Simulation summary

AuGa2 (Fm-3m) by WC => bulk modulus 81 GPa
hexagonal Ge2Mn6Sn4Y (P6/mmm, #191) by r²SCAN => density 7.26 g/cc, E_coh 3.65 eV per atom, electronic DOS g(E_F) 0.67 per eV per atom
zinc-blende CdTe, (001) biaxial strain, ε = +3% by revPBE+D3(BJ) => calculated band gap 0.62 eV [lab value: unstrained CdTe (F-43m): band gap = 1.5 eV (bulk)]
hexagonal AgBi2Cs5 (P6_3/mmc, #194), spin-restricted by PBE => atomic volume 54.7 Å^3/atom
hexagonal La2O2S by PBEsol => shear modulus (VRH average) 53.44 GPa, Young's modulus E in the Hill approximation 137.6 GPa, stiffness matrix element C11 174.7 GPa, stiffness matrix element C12 81.82 GPa, stiffness matrix element C13 73.16 GPa
cubic Cu2ZnZr (Fm-3m, #225), (331) surface by r²SCAN => specific surface energy 1.95 J/m²
TiMoC (I41md) by PET-OMat-S (machine-learned potential) => shear modulus (VRH average) 52.93 GPa, Young's modulus E in the Hill approximation 145.8 GPa, stiffness matrix element C11 408.5 GPa, stiffness matrix element C12 134.8 GPa, stiffness matrix element C13 121.0 GPa, stiffness matrix element C33 256.9 GPa
TlSO3F (R-3m) by rev-vdW-DF2 => atomic volume 19.6 Å^3/atom